Compound, Space group, Theory, Remark, Result
B2NP, P3m1, revPBE, -, unit cell volume (Z = 1) 35.92 Å³; volume per atom 8.979 Å³
Sr2MnTeO6, I4/m, MACE-MPA-0 (machine-learned potential), -, cell volume (20 atoms) 272.6 Å³
Mg6AsP2Br3, R32, TPSS, -, volume of the conventional unit cell (hexagonal axes) 912.5 Å³; number of atoms in the cell 36
Co2TaHf, "Cmcm, orthorhombic", r²SCAN, -, cell volume 242.2 Å³; number of formula units Z 4
CdCl2-type nickel chloride, -, LDA, -, "conventional cell volume (hexagonal axes, Z = 3) 162.3 Å³; volume per atom 18.03 Å³"
AlNiCo7Ta3, "P3m1, trigonal", HSE, doubtful, cell volume V (Z = 1) 158.7 Å³
AgTi2, "I4/mmm, tetragonal", HSE, -, unit-cell volume (6 atoms) 102.6 Å³; volume per atom 17.10 Å³
Ca5ScMg6, Immm, r²SCAN, -, unit-cell volume 715.0 Å³; number of formula units Z 2
W4GeSi7, "Pm, monoclinic", PET-OMat-S (machine-learned potential), -, conventional cell volume 166.6 Å³; number of formula units Z 1
Bi3GaIn2, "P3m1, trigonal", PET-OMAD-S (machine-learned potential), -, unit cell volume 430.2 Å³; number of atoms in the cell 12
Zn4Pd6SnPb, C2/m, r²SCAN, -, volume of the conventional unit cell (Z = 2) 376.5 Å³
V4Mo3Co, P4/mmm, LDA, doubtful, cell volume 104.9 Å³; number of atoms in the cell 8; volume per atom 13.11 Å³
A15 niobium-tin, "Pm-3n, cubic", GGA-PBEsol, -, cell volume 145.4 Å³; number of atoms in the cell 8
yttrium fluoroselenide (YSeF), "Pnma, orthorhombic", r2SCAN+D4, -, unit cell volume 256.2 Å³; number of formula units Z 4
BaSb2Te4, "C2/m, monoclinic", r2SCAN+rVV10, -, volume of the unit cell 538.0 Å³; number of atoms in the cell 14
Cd4Mg2Se3Te3, "P3m1, trigonal", MACE-MPA-0+D3(BJ) (machine-learned potential), -, unit-cell volume (12 atoms) 374.1 Å³; volume per atom 31.17 Å³
Rb2BeC17, P-62m, r2SCAN+rVV10, -, unit cell volume 1666 Å³; number of atoms in the cell 120
KLuS2, R-3m, HSE06+D3, -, conventional cell volume (hexagonal axes) 284.0 Å³; number of formula units Z 3; volume per atom 23.67 Å³
Al2PBi, "I-42d, tetragonal", PET-OMat-S (machine-learned potential), -, unit-cell volume (16 atoms) 418.9 Å³
aluminum (Al), "P6/mmm, hexagonal", HSE, -, unit-cell volume 50.91 Å³; number of atoms in the cell 3
lithium fluoride (LiF), -, optB88-vdW, -, conventional cell volume 66.06 Å³; number of atoms in the cell 8; volume per atom 8.257 Å³
InScY6N8, "R-3m, rhombohedral", GGA-PBE, -, unit cell volume (hexagonal axes) 677.5 Å³; number of formula units Z 3
ZnCd2Mg3Te6, "P3m1, trigonal", MACE-MPA-0+D3(BJ) (machine-learned potential), -, unit cell volume 396.6 Å³; number of atoms in the cell 12
AgO4I, "I-42m, tetragonal", PBE+D3(BJ), -, unit cell volume (12 atoms) 196.4 Å³
Al3Lu4N7, "R3m, rhombohedral", PET-OMat-S (machine-learned potential), -, "volume of the conventional unit cell (hexagonal axes, Z = 3) 474.4 Å³"
ReWSe4, "P-1, triclinic", PBE+D3(BJ), -, conventional cell volume 246.1 Å³; number of atoms in the cell 12
CF5NS2, "P-1, triclinic", PET-OMAD-S+D3(BJ) (machine-learned potential), -, cell volume V 279.9 Å³; number of formula units Z 2
Ti2AsF, "Pc, monoclinic", r2SCAN+rVV10, -, unit-cell volume 729.6 Å³; number of atoms in the cell 48
GaAlAg2Te4, "I-4, tetragonal", PET-MAD-S 1.6+D3(BJ) (machine-learned potential), -, cell volume V (16 atoms) 482.4 Å³; volume per atom 30.15 Å³
CsNi2CoO6, P-31m, r2SCAN+U, -, unit cell volume (Z = 1) 142.8 Å³
In4NP3, "P3m1, trigonal", PET-OMat-S (machine-learned potential), -, conventional cell volume 189.9 Å³; number of formula units Z 1; volume per atom 23.73 Å³
GeBiSb3Te7, "P3m1, trigonal", LDA, -, unit-cell volume 358.2 Å³; number of atoms in the cell 12